formula & space group & method & superconducting temperature by anisotropic Eliashberg theory in r2SCAN [K] \\
\hline
Sc4InSe6 & Cmcm, orthorhombic & anisotropic Eliashberg theory in r2SCAN & 0.0 \\